Computed values

2H-AgCoO2 (P63/mmc), interstitial O, in the growth that favours it most by r2SCAN with HSE06 band edges (remark: further charges may be stable) => E$_{form}$ (E$_F$ at midgap) 3.46 eV
Bi$_3$Al$_5$O$_{12}$ (Ia$\bar{3}$d), missing O atom (v$_{O}$), in the growth that favours it most by r2SCAN with HSE06 band edges (remark: further charges may be stable) => E$_{form}$ (E$_F$ at midgap) 2.95 eV
AgPS (Pnma), O incorporated on the S sublattice (O$_{S}$), in the growth that favours it most by r2SCAN with HSE06 band edges => E$_{form}$ (E$_F$ at midgap) 0.76 eV
strontium gallate (P2$_1$), H interstitial (H$_{i}$), in the growth that favours it most by r2SCAN with HSE06 band edges => E$_{form}$ (E$_F$ at midgap) 0.15 eV
Ag$_4$CdSi$_2$S$_7$ (Cc), H interstitial (H$_{i}$), in the growth that favours it most by r2SCAN with HSE06 band edges => E$_{form}$ (E$_F$ at midgap) 1.49 eV
BaYAgTe$_3$ (Cmcm), N incorporated on the Te sublattice (N$_{Te}$), site 4c at 0 0.08 0.25, in the growth that favours it most by r2SCAN+rVV10 with HSE06 band edges => E$_{form}$ (E$_F$ at midgap) 2.31 eV
CdGeAsP (Cc), Li on Cd's site, in the growth that favours it most by r2SCAN with HSE06 band edges => E$_{form}$ (E$_F$ at midgap) 0.47 eV
Ag2TeO3 (P21/c), Sb on Te's site, in equilibrium with the phases into which the crystal would decompose by r2SCAN with HSE06 band edges => E$_{form}$ (E$_F$ at midgap) 1.59 eV
Ag$_2$Ga$_2$Se$_3$S (C2), N incorporated on the Se sublattice (N$_{Se}$), site 4c at 0.24 0.24 0.27, in the growth that favours it most by r2SCAN with HSE06 band edges => E$_{form}$ (E$_F$ at midgap) 2.53 eV
In$_3$AsSe$_3$ (Cm), P incorporated on the Se sublattice (P$_{Se}$), site 2a at 0.68 0 0.53, in the growth that favours it most by r2SCAN+rVV10 with HSE06 band edges (remark: further charges may be stable) => E$_{form}$ (E$_F$ at midgap) 0.87 eV
WMoS4 (Cmm2), Re on Mo's site, in the growth that favours it most by r2SCAN+rVV10 with HSE06 band edges => E$_{form}$ (E$_F$ at midgap) 0.73 eV
ordered ZnSe$_{0.75}$S$_{0.25}$ (R3m), S-on-Zn antisite defect (S$_{Zn}$), site 3a at 0 0 0, in the growth that favours it most by r2SCAN with HSE06 band edges => E$_{form}$ (E$_F$ at midgap) 2.52 eV